Simulation summary

r2SCAN+rVV10 gives Ba12Rh5Ag (space group C2/m) a formation energy relative to the convex hull of 40 meV per atom, a cohesive energy (E_coh) of 3.44 eV atom⁻¹, a DOS at E_F of 0.72 per eV per atom, a band value of the electronic specific heat coefficient of 30.6 mJ/(mol K²) and a density ρ of 4.92 g/cm3.

r2SCAN gives TiAu4Al (space group #12) a formation energy relative to the convex hull of 19 meV per atom, a cohesive energy (E_coh) of 4.07 eV atom⁻¹, a DOS at E_F of 0.28 per eV per atom, a band value of the electronic specific heat coefficient of 3.90 mJ/(mol K²), a density ρ of 14.37 g/cm3 and a SOC-corrected formation energy of -0.438 eV atom⁻¹.